PBE run on InAl2AsP2 in Cm finished: unit cell volume (12 atoms) = 281.0 Å³
PBE run on potassium gadolinium fluoride (K₃GdF₆) in P2₁/c finished: unit cell volume = 398.0 Å³, number of atoms in the cell = 20
r2SCAN run on europium cobalt arsenide (EuCo₂As₂) in I4/mmm finished: unit cell volume = 168.2 Å³, number of atoms in the cell = 10
PBEsol run on Sr-Ni-Pd-Sn compound Sr₂Ni₂Pd₄Sn in C2 finished: unit cell volume = 333.8 Å³, number of formula units Z = 2
HSE06 run on GaAl6P6As in R3m finished: unit cell volume (hexagonal axes, 42 atoms) = 875.2 Å³, volume per atom = 20.84 Å³
PBEsol run on Ti-Ta compound TiTa₃ in C2/m finished: unit cell volume = 138.8 Å³, number of formula units Z = 2
r2SCAN run on hafnium silicide (Hf₂Si) in Pnma finished: unit cell volume = 227.7 Å³, number of formula units Z = 4, volume per atom = 18.97 Å³
PBE run on Zr2TiAl4Si3 in Amm2 finished: unit cell volume = 333.0 Å³, number of atoms in the cell = 20, volume per atom = 16.65 Å³